Task: estimate the r2SCAN result for MnCoIrSi (F-43m).
Answer: Mn root mean square displacement (1D RMSD) at 298 K 0.060 Å, Co root mean square displacement (1D RMSD) at 298 K 0.065 Å, Ir root mean square displacement (1D RMSD) at 298 K 0.058 Å and Si root mean square displacement (1D RMSD) at 298 K 0.067 Å

Task: estimate the r²SCAN+rVV10 result for K3AsS3 (P213).
Answer: K root mean square displacement (1D RMSD) at 298 K 0.161 Å, As root mean square displacement (1D RMSD) at 298 K 0.146 Å and S root mean square displacement (1D RMSD) at 298 K 0.150 Å

Task: estimate the r²SCAN+U result for Ba2LaWO6 (C2/m).
Answer: Ba root mean square displacement (1D RMSD) at 298 K 0.105 Å, La root mean square displacement (1D RMSD) at 298 K 0.079 Å, W root mean square displacement (1D RMSD) at 298 K 0.068 Å and O root mean square displacement (1D RMSD) at 298 K 0.121 Å

Q: What does r2SCAN give for Ce3AlC (Pm-3m)?
A: The Ce root mean square displacement (1D RMSD) at 298 K is 0.101 Å, the Al root mean square displacement (1D RMSD) at 298 K is 0.108 Å and the C root mean square displacement (1D RMSD) at 298 K is 0.100 Å.

Q: What does r2SCAN give for Ba2PaO4 (Pbam)?
A: The Ba root mean square displacement (1D RMSD) at 298 K is 0.085 Å, the Pa root mean square displacement (1D RMSD) at 298 K is 0.070 Å and the O root mean square displacement (1D RMSD) at 298 K is 0.097 Å.

Q: What does r2SCAN give for wurtzite BP?
A: The B root mean square displacement (1D RMSD) at 298 K is 0.060 Å and the P root mean square displacement (1D RMSD) at 298 K is 0.052 Å.

Task: estimate the r²SCAN+rVV10 result for anti-K2NiF4-type K4OBr2.
Answer: K root mean square displacement (1D RMSD) at 298 K 0.194 Å, O root mean square displacement (1D RMSD) at 298 K 0.127 Å and Br root mean square displacement (1D RMSD) at 298 K 0.176 Å

Task: estimate the r2SCAN result for Gd3WO6(BO3) (P6_3).
Answer: Gd root mean square displacement (1D RMSD) at 298 K 0.068 Å, W root mean square displacement (1D RMSD) at 298 K 0.058 Å, B root mean square displacement (1D RMSD) at 298 K 0.072 Å and O root mean square displacement (1D RMSD) at 298 K 0.085 Å

Task: estimate the r²SCAN+U result for Magnéli phase Ti7O13.
Answer: Ti root mean square displacement (1D RMSD) at 298 K 0.066 Å and O root mean square displacement (1D RMSD) at 298 K 0.073 Å

Task: estimate the r2SCAN result for Ba3GeO5 (P4/ncc).
Answer: Ba root mean square displacement (1D RMSD) at 298 K 0.095 Å, Ge root mean square displacement (1D RMSD) at 298 K 0.077 Å and O root mean square displacement (1D RMSD) at 298 K 0.120 Å

Q: What does r2SCAN give for SnAs2O4 (P2_1/c)?
A: The Sn root mean square displacement (1D RMSD) at 298 K is 0.126 Å, the As root mean square displacement (1D RMSD) at 298 K is 0.121 Å and the O root mean square displacement (1D RMSD) at 298 K is 0.141 Å.

Q: What does r²SCAN+U give for LaCrSbO6 (Cc)?
A: The La root mean square displacement (1D RMSD) at 298 K is 0.084 Å, the Cr root mean square displacement (1D RMSD) at 298 K is 0.069 Å, the Sb root mean square displacement (1D RMSD) at 298 K is 0.067 Å and the O root mean square displacement (1D RMSD) at 298 K is 0.089 Å.